Simulation summary

## cubic Sn2Th3Te2 (space group I2_13)
DFT-PBE results
volumetric mass density: 9.31 g cm⁻³
energy relative to the most stable decomposition products: 40 meV/atom
E_coh: 5.15 eV/atom
N(E_F): 0.44 per eV per atom

## orthorhombic MoSc2C2N (space group Immm)
DFT (r2SCAN) results
volumetric mass density: 5.54 g cm⁻³
energy relative to the most stable decomposition products: 150 meV/atom
E_coh: 6.50 eV/atom
N(E_F): 0.27 per eV per atom

## Ca2SnS4 (space group Pnma)
DFT (r2SCAN) results
volumetric mass density: 2.89 g cm⁻³
energy relative to the most stable decomposition products: 1 meV/atom
E_coh: 4.36 eV/atom
measured: density 2.9256 g/cm³ (orthorhombic, calculated from X-ray cell)

## triclinic TcTaO4 (space group P-1)
DFT (r2SCAN) results
volumetric mass density: 8.50 g cm⁻³
energy relative to the most stable decomposition products: 105 meV/atom
E_coh: 6.59 eV/atom
N(E_F): 0.20 per eV per atom

## hexagonal Pd3BaGe2 (space group P6/mmm)
DFT (r2SCAN) results
volumetric mass density: 8.40 g cm⁻³
energy relative to the most stable decomposition products: 74 meV/atom
E_coh: 4.30 eV/atom
N(E_F): 0.67 per eV per atom

## thortveitite-type Sc2Ge2O7 (space group C2/m)
DFT-PBE results
volumetric mass density: 4.08 g cm⁻³
energy relative to the most stable decomposition products: 0 meV/atom
E_coh: 5.93 eV/atom

## trigonal Be4AuV (space group P-3m1)
DFT (r2SCAN) results
volumetric mass density: 7.67 g cm⁻³
energy relative to the most stable decomposition products: -18 meV/atom
E_coh: 4.09 eV/atom
N(E_F): 0.43 per eV per atom

## H3Br4O2Cl (space group P1)
optB86b-vdW results
volumetric mass density: 2.85 g cm⁻³
energy relative to the most stable decomposition products: 76 meV/atom

## orthorhombic CdAuNb4 (space group Cmmm)
DFT (r2SCAN) results
volumetric mass density: 10.39 g cm⁻³
E_coh: 5.12 eV/atom
N(E_F): 0.60 per eV per atom

## orthorhombic iodine (space group Cmcm)
rev-vdW-DF2 results
volumetric mass density: 5.11 g cm⁻³
energy relative to the most stable decomposition products: -13 meV/atom
measured: I2 (orthorhombic, Cmce): density 4.93 g/cm³ (293 K)

## wolframite indium niobate
DFT (r2SCAN) results
volumetric mass density: 6.22 g cm⁻³
energy relative to the most stable decomposition products: -54 meV/atom
E_coh: 5.88 eV/atom

## trigonal Th2Na3CsF12 (space group P3)
DFT (r2SCAN) results
volumetric mass density: 5.00 g cm⁻³
energy relative to the most stable decomposition products: 21 meV/atom
E_coh: 5.29 eV/atom

## orthorhombic CoSbAs (space group Fdd2)
DFT-PBE results
volumetric mass density: 7.89 g cm⁻³
energy relative to the most stable decomposition products: 7 meV/atom
E_coh: 3.82 eV/atom
N(E_F): 0.05 per eV per atom

## LuVB4 (space group Cmmm)
DFT-PBE results
volumetric mass density: 7.73 g cm⁻³
energy relative to the most stable decomposition products: -15 meV/atom
E_coh: 6.49 eV/atom
N(E_F): 0.17 per eV per atom

## hexagonal Na3Sb (space group P63/mmc)
DFT-PBEsol results
volumetric mass density: 2.746 g cm⁻³
mean nearest-neighbour distance: 3.104 Å
lattice parameter a: 5.311 Å
unit-cell edge length c: 9.444 Å
avg. 1NN shell distance (Na site): 3.372 Å
measured: density 2.67 g/cm³ (hexagonal, calculated density), a = 5.355, c = 9.496 Å (Na3As type)

## hexagonal Os3TiZr3Si2 (space group P-62m)
DFT (r2SCAN) results
volumetric mass density: 10.54 g cm⁻³
energy relative to the most stable decomposition products: 83 meV/atom
E_coh: 6.93 eV/atom
N(E_F): 0.71 per eV per atom